First-principles data

r²SCAN with HSE06 band edges gives a vanadium self-interstitial in tetragonal scheelite BiVO₄ (remark: further charges may be stable) an E_ZPL (electron capture, initial charge +5) of 1.87 eV, a relaxation energy E_rel (electron capture, initial charge +5) of 0.59 eV, an average vibrational quantum for electron capture by a centre of charge +5 of 58 meV, a PL peak position for radiative electron capture by the +5 charge state of 1.28 eV and an emission linewidth at 300 K for electron capture by the +5 charge state of 0.49 eV. r²SCAN+rVV10 with HSE06 band edges gives As on In's site in CuPt-ordered In2AsP (R3m) (site 3a at 0 0 0) (remark: further charges may be stable) an E_ZPL (hole capture, initial charge +1) of 0.45 eV, a reorganization energy for hole capture by the q = +1 defect of 0.19 eV, a mean phonon energy of the q → q + 1 hole-capture transition with q = +1 of 24 meV, a lower bound on the electron–phonon coupling strength (Huang–Rhys S) for hole capture at defect charge +1 of 7.6, a classical hole capture barrier (q = +1) of 0.09 eV and an emission maximum assuming radiative hole capture by a center of charge +1 of 0.26 eV. r²SCAN+rVV10 with HSE06 band edges predicts that Cl on S's site in AuPS4 (P-1) (site 2i at 0.33 0.97 0.83) has an E_ZPL (electron capture, initial charge +1) of 1.28 eV, a relaxation energy E_rel (electron capture, initial charge +1) of 0.60 eV, an average vibrational quantum for electron capture by a centre of charge +1 of 28 meV, a classical barrier for nonradiative electron capture in the +1 charge state of 0.20 eV, a PL peak position for radiative electron capture by the +1 charge state of 0.69 eV and an emission linewidth at 300 K for electron capture by the +1 charge state of 0.43 eV. r²SCAN with HSE06 band edges gives a N_{O} center in LuBi(BO₃)₂ (R3̄) (remark: further charges may be stable) an E_ZPL (electron capture, initial charge 0) of 3.60 eV, a relaxation energy E_rel (electron capture, initial charge 0) of 1.17 eV, an average vibrational quantum for electron capture by a centre of charge 0 of 69 meV, a S (Huang–Rhys, lower bound) for e⁻ capture at q = 0 of 17.0, a classical barrier for nonradiative electron capture in the 0 charge state of 1.27 eV and a PL peak position for radiative electron capture by the 0 charge state of 2.44 eV. r²SCAN with HSE06 band edges predicts that As on Ga's site in Ga4As3P (P-43m) (remark: further charges may be stable) has an E_ZPL (electron capture, initial charge +1) of 0.85 eV, a relaxation energy E_rel (electron capture, initial charge +1) of 0.18 eV, an average vibrational quantum for electron capture by a centre of charge +1 of 28 meV, a S (Huang–Rhys, lower bound) for e⁻ capture at q = +1 of 6.4, a classical barrier for nonradiative electron capture in the +1 charge state of 0.63 eV and a PL peak position for radiative electron capture by the +1 charge state of 0.67 eV. r²SCAN+rVV10 with HSE06 band edges predicts that a Cl_{S} center in orthorhombic Sb₂S₃ (4c site (0.38, 0.25, 0.56)) has an E_ZPL (hole capture, initial charge -1) of 1.08 eV, a reorganization energy for hole capture by the q = -1 defect of 0.71 eV, a mean phonon energy of the q → q + 1 hole-capture transition with q = -1 of 12 meV, a lower bound on the electron–phonon coupling strength (Huang–Rhys S) for hole capture at defect charge -1 of 61.7 and a classical hole capture barrier (q = -1) of 0.05 eV. r²SCAN with HSE06 band edges predicts that Ga vacancy in CdGa4As4Se (R3m) (site 3a at 0 0 0.2) (remark: further charges may be stable) has an E_ZPL (hole capture, initial charge 0) of 0.65 eV, a reorganization energy for hole capture by the q = 0 defect of 0.51 eV, a mean phonon energy of the q → q + 1 hole-capture transition with q = 0 of 12 meV, a lower bound on the electron–phonon coupling strength (Huang–Rhys S) for hole capture at defect charge 0 of 41.9 and a classical hole capture barrier (q = 0) of 0.01 eV. r²SCAN with HSE06 band edges gives a v_{H} center in RbZn(HSeO₃)₂Cl (P2/c) (remark: further charges may be stable) an E_ZPL (electron capture, initial charge 0) of 3.50 eV, a relaxation energy E_rel (electron capture, initial charge 0) of 1.15 eV, an average vibrational quantum for electron capture by a centre of charge 0 of 77 meV, a classical barrier for nonradiative electron capture in the 0 charge state of 1.20 eV, a PL peak position for radiative electron capture by the 0 charge state of 2.35 eV and an emission linewidth at 300 K for electron capture by the 0 charge state of 0.74 eV. HSE06 hybrid DFT predicts that a Cuᵢ center in rhombohedral AlF₃ has an E_ZPL (electron capture, initial charge +2) of 7.64 eV, a relaxation energy E_rel (electron capture, initial charge +2) of 2.02 eV, an average vibrational quantum for electron capture by a centre of charge +2 of 61 meV, a S (Huang–Rhys, lower bound) for e⁻ capture at q = +2 of 33.3, a classical barrier for nonradiative electron capture in the +2 charge state of 3.91 eV and a PL peak position for radiative electron capture by the +2 charge state of 5.62 eV. r²SCAN with HSE06 band edges gives a Sb_{Sn} center in Mg₂SnGeP₄ (I4̄) an E_ZPL (hole capture, initial charge 0) of 1.57 eV, a reorganization energy for hole capture by the q = 0 defect of 0.30 eV, a mean phonon energy of the q → q + 1 hole-capture transition with q = 0 of 31 meV, a lower bound on the electron–phonon coupling strength (Huang–Rhys S) for hole capture at defect charge 0 of 9.6, a classical hole capture barrier (q = 0) of 1.37 eV and an emission maximum assuming radiative hole capture by a center of charge 0 of 1.28 eV. r²SCAN+rVV10 with HSE06 band edges predicts that a Si_{Sb} center in SrSb₂F₁₂ (P1̄) (remark: further charges may be stable) has an E_ZPL (electron capture, initial charge 0) of 3.13 eV, a relaxation energy E_rel (electron capture, initial charge 0) of 2.30 eV, an average vibrational quantum for electron capture by a centre of charge 0 of 66 meV, a S (Huang–Rhys, lower bound) for e⁻ capture at q = 0 of 34.6 and a classical barrier for nonradiative electron capture in the 0 charge state of 0.08 eV. DD-RSH-CAM gives As vacancy in InAl3As4 (P-43m) an E_ZPL (hole capture, initial charge 0) of 1.39 eV, a reorganization energy for hole capture by the q = 0 defect of 0.40 eV, a mean phonon energy of the q → q + 1 hole-capture transition with q = 0 of 22 meV, a lower bound on the electron–phonon coupling strength (Huang–Rhys S) for hole capture at defect charge 0 of 17.9, a classical hole capture barrier (q = 0) of 0.62 eV and an emission maximum assuming radiative hole capture by a center of charge 0 of 0.99 eV. r²SCAN with HSE06 band edges gives a Caᵢ center in gamma-Ca₂GeO₄ (remark: further charges may be stable) an E_ZPL (hole capture, initial charge 0) of 3.91 eV, a reorganization energy for hole capture by the q = 0 defect of 2.33 eV, an emission maximum assuming radiative hole capture by a center of charge 0 of 1.57 eV and a PL band width W(300 K) for hole capture by the 0 state of 0.88 eV. r²SCAN with HSE06 band edges predicts that a Tb_{Hf} center in Hf₃GeO₈ (I4̄2m) (2a site at (0, 0, 0)) has an E_ZPL (electron capture, initial charge 0) of 5.63 eV, a relaxation energy E_rel (electron capture, initial charge 0) of 1.15 eV, an average vibrational quantum for electron capture by a centre of charge 0 of 48 meV, a S (Huang–Rhys, lower bound) for e⁻ capture at q = 0 of 23.8, a classical barrier for nonradiative electron capture in the 0 charge state of 4.35 eV and a PL peak position for radiative electron capture by the 0 charge state of 4.48 eV. r²SCAN with HSE06 band edges gives interstitial N in GaAl3N4 (P-43m) (remark: further charges may be stable) an E_ZPL (hole capture, initial charge 0) of 2.33 eV, a reorganization energy for hole capture by the q = 0 defect of 1.23 eV, a mean phonon energy of the q → q + 1 hole-capture transition with q = 0 of 83 meV, a lower bound on the electron–phonon coupling strength (Huang–Rhys S) for hole capture at defect charge 0 of 14.8, a classical hole capture barrier (q = 0) of 0.25 eV and an emission maximum assuming radiative hole capture by a center of charge 0 of 1.10 eV. r²SCAN with HSE06 band edges gives a S_{O} center in Pb₂ZrTiO₆ (R3m) (on the 9b lattice site at 0.17, 0.83, 0.29) (remark: further charges may be stable) an E_ZPL (electron capture, initial charge +4) of 2.56 eV, a relaxation energy E_rel (electron capture, initial charge +4) of 0.75 eV, an average vibrational quantum for electron capture by a centre of charge +4 of 48 meV, a S (Huang–Rhys, lower bound) for e⁻ capture at q = +4 of 15.7, a classical barrier for nonradiative electron capture in the +4 charge state of 1.08 eV and a PL peak position for radiative electron capture by the +4 charge state of 1.80 eV.